With r2SCAN meta-GGA, we obtain for Na$_9$Ni$_7$Al$_{12}$O$_{36}$ [Amm2] (remark: the magnetic order is undecided) a total spin moment per formula unit of 1.00 μB.
With r2SCAN meta-GGA, we obtain for NaLuMo$_2$O$_8$ [P2] a total spin moment per formula unit of 0.00 μB.
Calculations on ZnMo$_4$O$_8$ [C2] with r²SCAN+U yield a total spin moment per formula unit of 0.00 μB.
With r²SCAN+rVV10, we obtain for Ga$_3$P$_4$ [P3] a total spin moment per formula unit of 0.00 μB.
Calculations on Y$_2$Ni$_2$O$_7$ [Imma] with r2SCAN meta-GGA yield a total spin moment per formula unit of 0.00 μB.
With r2SCAN meta-GGA, we obtain for Am3O4Br [Cmcm] a total spin moment per formula unit of 18.0 μB.
With r2SCAN meta-GGA, we obtain for Pb$_5$MgTi$_2$Nb$_2$O$_{15}$ [Cm] a total spin moment per formula unit of 0.00 μB.
Calculations on SrCaCoMoO$_6$ [P4$_2$/m] with GAM (remark: another spin order may be lower) yield a total spin moment per formula unit of 3.0 μB.
Calculations on Mn2IrPd2Cu [P-4m2] with r2SCAN meta-GGA (remark: the magnetic order is undecided) yield a total spin moment per formula unit of 0.00 μB.
Calculations on W$_{15}$O$_{42}$(PO$_4$)$_2$ [R$\bar{3}$] with r2SCAN meta-GGA yield a total spin moment per formula unit of 0.00 μB.
With DFT (PBEsol), we obtain for BaSrRu$_2$O$_6$ [Fm$\bar{3}$m] (remark: another spin order may be lower) a total spin moment per formula unit of 3.05 μB.
With HSEsol, we obtain for La2SbH3 [C2/m] a total spin moment per formula unit of 0.00 μB.
Calculations on W$_2$Ir$_3$Co$_3$ [Amm2] with WC (remark: another spin order may be lower) yield a total spin moment per formula unit of 0.93 μB.
Calculations on Li$_3$ZnInS$_4$ [Pc] with r2SCAN meta-GGA yield a total spin moment per formula unit of 0.00 μB.
With r²SCAN+rVV10, we obtain for PuBr2F4 [P-1] a total spin moment per formula unit of 4.00 μB.
With DFT (PBEsol), we obtain for InGa2TiSb4 [Pmm2] (remark: another spin order may be lower) a total spin moment per formula unit of 0.95 μB.